Computed values

* SrGa4Sn4 in P42/nmc: DFT-r2SCAN ratio of absorption cross-section to particle volume for a small sphere suspended in water at wavelengths of 400 to 700 nm 7.7 μm²/μm³, ratio of absorption cross-section to particle volume for a small sphere suspended in water at wavelengths of 700 to 1350 nm 1.9 μm²/μm³
* hexagonal Tb3CuSnS7 in P63, sulfur vacancy (VS), 6c site at fractional coordinates (0.08, 0.56, 0.26), growth optimized for forming this defect: r2SCAN with HSE06 band edges (remark: further charges may be stable) defect formation energy ΔHD,q (q = +2, EF = EV) -0.26 eV, defect formation energy ΔHD,q (q = +1, EF = EV) 0.79 eV, defect formation energy ΔHD,q (q = 0, EF = EV) 1.24 eV
* tetragonal BaCo6As4 in I4/mmm: DFT-r2SCAN V/N 15.6 Å^3/atom
* trigonal HfSi2As2S2 in P-3m1: r2SCAN+D4 D_calc 4.68 g/cm³, energy above the convex hull of competing phases 10 meV/atom
* Fr2U3S6 in C2/m: r2SCAN+rVV10 density of states at the Fermi level 0.34 per eV per atom
* cubic Ni3CoSe4 in P-43m: DFT-r2SCAN (remark: metallic, and in good metals electrons carry most of the heat) B/G 2.23, longitudinal elastic wave velocity (vl) 3.69 km/s, vt 1.95 km/s, vm 2.18 km/s, Debye temperature 245 K, κL,min 0.60 W m⁻¹ K⁻¹
* CsCl-type PdCu: AM05 bulk modulus B0 189 GPa
* monoclinic ScSbS3 in P21/m: DFT-HSE06 calculated smallest direct band-gap energy Eg,dir 1.71 eV
* monoclinic Cu2CdSiTeSe3 in Cm, holes: r2SCAN + SOC (remark: The undoped crystal's own electrons and holes change the coefficient by 10 μV/K or more up to 10¹⁸ per cm³ at 600 K and up to 10¹⁹ at 900 K, and the second set's often at heavier doping and lower temperature too. Those values, of which some even have their sign reversed, hang on the gap, and on giving electrons and holes the same relaxation time. r2SCAN usually makes a gap too narrow. HSE06 gives these bands a gap of 1.28 eV) Seebeck coefficient at 600 K and a carrier concentration of 1e+18 cm⁻³ 632 μV K⁻¹, Seebeck coefficient at 600 K and a carrier concentration of 1e+19 cm⁻³ 448 μV K⁻¹, Seebeck coefficient at 600 K and a carrier concentration of 1e+20 cm⁻³ 269 μV K⁻¹, Seebeck coefficient at 600 K and a carrier concentration of 1e+21 cm⁻³ 132 μV K⁻¹
* Cm2Cl3 in C2/m: r2SCAN+rVV10 shifted to the HSE06 gap refractive index along the b axis at 589 nm 2.49, refractive index at 589 nm in a direction 45° from the a axis 2.25, refractive index n for 589 nm light polarised at 18° to the c axis 2.55
* LaZnAl2Si in I4mm: DFT-r2SCAN bulk modulus B0 85 GPa
* monoclinic Sr3PdSn3 in C2/m: DFT-r2SCAN shear elastic modulus 25.1 GPa, Young's modulus (Y) 63.3 GPa, transverse contraction ratio 0.26, D_calc 5.63 g/cm³, bulk modulus B 44.3 GPa, A^U 0.17
* alpha-Na2MgPb: DFT-r2SCAN imaginary part of the dielectric constant due to interband transitions at 3 eV 14, imaginary part of the dielectric constant due to interband transitions at 5 eV 3.1
* rhombohedral MgAl2Se4 (0001)/tetragonal MgF2 (110) stack: r2SCAN+rVV10 work per unit area to separate the interface into two free surfaces 0.22 J/m², d_min (film–substrate) 3.03 Å, interfacial dipole 0.11 eV
* rhombohedral NaSbSeS in R3m: DFT-r2SCAN E_hull 52 meV/atom, cohesive energy per atom 3.01 eV per atom, D_calc 4.37 g/cm³, ΔEf with SOC -0.723 eV per atom
* Fe (110)/AlF3 (11−20) (rhombohedral trifluoride structure): r2SCAN+rVV10 (remark: this method failed a lab check: a work of adhesion's change between two substrates) reversible work per unit area to separate the interface into two free surfaces 0.59 J/m², Wad (capped at 2γ_metal) 0.59 J/m², Young contact angle θY 142 degrees
* triclinic KCo2PdBr8 in P-1: r2SCAN+U+rVV10 hole effective density of states (Nv) at 300 K 4e+19 cm⁻³, energy separation to the next valence band of the same spin 0.40 eV, energy offset to the valence-band maximum of the other spin channel 0.34 eV
* Zr4CoIr in I422: DFT-r2SCAN D_calc 8.73 g/cm³
* tetragonal Zr4NiZn in I422: DFT-r2SCAN formation energy per atom -0.22 eV per atom
* cubic TaNiSi in F-43m, -2% equibiaxial strain in (001): DFT-r2SCAN (remark: doubtful) electrical resistivity at 300 K 68.4 uOhm cm
* film of ZrGe2 on BP (001): r2SCAN with HSE06 band edges (remark: this method failed a lab check: a barrier's change between two contacts on one III–V crystal; this method failed a lab check: a barrier's change between two nitrides or other such compounds on Si or Ge) n-type SBH 1.39 eV, p-type SBH 0.561 eV
* monoclinic CaMn3O(PO4)3 in P21/m, T = 600 K: r2SCAN+U lattice thermal conductivity κL in the a direction 1.0 W m⁻¹ K⁻¹, κL along b 2.4 W m⁻¹ K⁻¹, lattice thermal conductivity along the c axis 1.3 W m⁻¹ K⁻¹
* triclinic RbLaVS4 in P-1: DFT-HSE06 calculated smallest direct band-gap energy Eg,dir 1.86 eV
* non-crystalline Hf0.55Y0.36Al0.09O1.775: r2SCAN+rVV10 (remark: a learned potential made the glass) average Born effective charge of Al 2.83 e, average Born effective charge of Hf 4.83 e, average Born effective charge of O -2.42 e, average Born effective charge of Y 3.86 e
* orthorhombic RbFe2S3 in Cmcm: DFT-r2SCAN (remark: without LO-TO splitting) top zone-centre optical mode 408 cm^-1
* V6CrAl2 in P-3m1: DFT-r2SCAN free-carrier plasma frequency 1.90 eV, root-mean-square Fermi velocity 1.50 ×10⁵ m/s, figure of merit ρ0λ 21.9 ×10⁻¹⁶ Ω m², lowest plasma frequency ωp 1.65 eV, maximum Drude plasma frequency 2.02 eV, figure of merit ρλ along the optimal transport axis 19.6 ×10⁻¹⁶ Ω m²
* trigonal ordered Mg0.5Cd0.5Se in P3m1, aluminum-for-magnesium substitution (AlMg): DFT-HSE06 transition level ε(+/0) measured from the VBM 2.33 eV, transition level ε(+/0) measured down from the CBM 0.04 eV
* monoclinic C9H8O2S in P21: r2SCAN+rVV10 DOS effective mass md* of the conduction band 4.2 m0, effective conduction band density of states (300 K) 2.1e+20 cm⁻³, energy separation between the two lowest conduction bands 0.00 eV, mh* 4.7 m0, hole DOS mass mdh 5.5 m0, hole effective density of states (Nv) at 300 K 3.2e+20 cm⁻³
* cubic Zn16Al13 in I-43m: DFT-r2SCAN imaginary part of the dielectric constant due to interband transitions at 0.5 eV 308, imaginary part of the dielectric constant due to interband transitions at 0.75 eV 190, imaginary part of the dielectric constant due to interband transitions at 1 eV 111, imaginary part of the dielectric constant due to interband transitions at 1.25 eV 75, imaginary part of the dielectric constant due to interband transitions at 1.5 eV 56, imaginary part of the dielectric constant due to interband transitions at 2 eV 27
* orthorhombic Ag2SnTe2Se in Cmc21: r2SCAN+rVV10 shear elastic modulus 11.6 GPa, Young's modulus (Y) 32.0 GPa, transverse contraction ratio 0.38, D_calc 5.97 g/cm³, bulk modulus B 45.2 GPa, A^U 0.34
* monolayer Bi2Te3 on graphite: r2SCAN+rVV10 Wad (unrelaxed) 0.269 J/m², work function Φ of the contact 4.31 eV, sheet-induced vacuum level shift 0.256 eV
* rhombohedral InAl3P3Sb in R3m, (11-20) surface plane, 4.1 Å thick film: DFT (LDA) calculated minimum vertical band gap 1.932 eV